DFT results

Mg2B2N [R-3m, No. 166] by r2SCAN -> volume 10 Å³ per atom